Q: What does DFT-r2SCAN give for Y₃Pd₂Ag (Cmmm, orthorhombic)?
A: The unit cell volume (12 atoms) is 266.2 Å³.

Task: estimate the AM05 result for cubic barium metastannate (Pm-3m, cubic).
Answer: unit cell volume (Z = 1) 72.05 Å³

Q: What does DFT-r2SCAN give for Co₆Ga₂Se₇S₂ (P31m, trigonal)?
A: The unit cell volume (Z = 1) is 363.0 Å³ and the volume per atom is 21.35 Å³.

Task: estimate the DFT-PBE result for SnSiO₄ (P-3m1, trigonal).
Answer: unit cell volume 270.1 Å³, number of formula units Z 2 and volume per atom 22.51 Å³